Compound & Space group & Method & Result \\
\hline
Ti & #225 & PET-OMat-S (machine-learned potential) & conventional cell volume 68.91 Å³; number of atoms in the cell 4; volume per atom 17.23 Å³ \\
alpha-CoI2 & P-3m1 & HSEsol & conventional cell volume 94.77 Å³; number of formula units Z 1 \\